DFT results

amorphous As56Te44 / r2SCAN+D3 (remark: a learned potential made the glass) / formation energy 0.118 eV atom⁻¹
amorphous Al47Mg29Ta24 oxide / r2SCAN (remark: a learned potential made the glass) / formation energy -3.027 eV atom⁻¹
SiO$_2$–Sc$_2$O$_3$–Al$_2$O$_3$ glass (69.3 mol% SiO$_2$, 17.6 mol% Sc$_2$O$_3$, 13.1 mol% Al$_2$O$_3$) / r2SCAN (remark: a learned potential made the glass) / formation energy -3.148 eV atom⁻¹
Al$_{0.48}$Si$_{0.42}$Sr$_{0.1}$O$_{1.38}$N$_{0.19}$ glass / r2SCAN (remark: a learned potential made the glass) / formation energy -2.817 eV atom⁻¹
Si$_9$Sb$_{10}$Te$_{81}$ glass (at.%) / r2SCAN+D3 (remark: a learned potential made the glass) / formation energy 0.057 eV atom⁻¹
amorphous Ge27Ga6Si6Te51.2Se9.8 / r2SCAN+D3 (remark: a learned potential made the glass) / formation energy -0.050 eV atom⁻¹